Calculated properties

* (110)-oriented Dy2NiSn6 surface (space group Cmmm), terminated by Sn over Ni: r2SCAN work function 4.43 eV
* (001)-oriented NbRuP surface (space group Pnma), film 7.1 angstroms in thickness: r2SCAN work function 4.07 eV
* (110)-oriented SrCu4Sn2 surface (space group I4/mcm), terminated by Sn over 2 Cu: r2SCAN work function 4.46 eV
* (112)-oriented LaPt2Si2 surface (space group P4/nmm): r2SCAN work function 3.80 eV
* (20-21)-oriented SrZn5 surface (space group P6/mmm): r2SCAN work function 3.37 eV
* (10-11)-oriented Ti8CN4 surface (space group R-3m), terminated by 4 Ti over CN2: r2SCAN work function 4.71 eV
* (001)-oriented YNiGaGe2 surface (space group Cmmm), terminated by NiGaGe over YGe: r2SCAN work function 4.76 eV
* (001)-oriented DyFe2SiC surface (space group Cmcm), terminated by DySi over Fe: r2SCAN work function 3.43 eV
* YPd2Al (space group P63/mmc), (10-11) surface, ending in Al over Y: r2SCAN work function 3.39 eV
* (102)-oriented Ho3AlC3 surface (space group Pmma): r2SCAN work function 2.79 eV
* (110)-oriented PtCu2Al surface (space group F-43m), film 8.4 angstroms in thickness: WC work function 4.87 eV
* (112)-oriented ReRh2Pt2 surface (space group C2/m): r2SCAN work function 5.33 eV
* (10-11)-oriented ThSc2Fe9 surface (space group R-3m): r2SCAN work function 3.23 eV
* (100)-oriented Mn2FeAl surface (space group Imm2): r2SCAN work function 3.98 eV
* (010)-oriented Ho2ReB6 surface (space group Pbam), terminated by B over HoB: r2SCAN work function 3.46 eV
* (112)-oriented Sc3Ga4 surface (space group Immm): r2SCAN work function 3.94 eV
* (01-11)-oriented La6Ti3S14 surface (space group P3), terminated by La over 2 S: r2SCAN work function 3.91 eV
* (111)-oriented MoZn3 surface (space group Pm-3m), film 11.0 angstroms in thickness: rev-vdW-DF2 work function 4.69 eV
* (10-12)-oriented V2Mn3Ga surface (space group P-3m1): r2SCAN work function 4.53 eV
* (101)-oriented BaAg2Ge2 surface (space group I4/mmm), terminated by Ag over Ge: r2SCAN work function 4.61 eV
* (11-20)-oriented YScPd2Ga2 surface (space group P-3m1), film 8.8 angstroms in thickness: WC work function 3.81 eV
* (10-10)-oriented Pd2Sn surface (space group P-62m), film 6.4 angstroms in thickness: r2SCAN work function 4.58 eV
* TiSSe, S-site As (As_{S}) in a sheet, 1 out of 12: PBEsol work function 5.59 eV
* PaC2 (space group I4/mmm), (001) surface, ending in C over Pa: r2SCAN work function 4.38 eV
* (11-20)-oriented Ni6In2SnSb surface (space group P-6m2), film 6.2 angstroms in thickness: PBEsol work function 4.65 eV
* (110)-oriented GdMn4Al8 surface (space group I4/mmm), terminated by GdMn2 over 2 Al: r2SCAN work function 3.40 eV
* (023)-oriented Sc4TeS2 surface (space group Cmcm): r2SCAN work function 3.09 eV
* NbW, (010)-oriented slab, approx. thickness: 11 Å, orientation: {100} (parent cubic basis), substitution: Mo for outermost W: PBEsol work function 4.00 eV
* (101)-oriented HoZn2 surface (space group Imma), terminated by 2 Zn over Ho: r2SCAN work function 4.53 eV
* (010)-oriented SrCaCuGeSi2 surface (space group Fmmm), terminated by 0.5 Sr (out of SrCa) over CuGeSi2: r2SCAN work function 1.89 eV
* (110)-oriented Ho3PbN surface (space group Pm-3m): r2SCAN work function 2.91 eV
* (130)-oriented Zr3PbN surface (space group Cmcm): r2SCAN work function 3.78 eV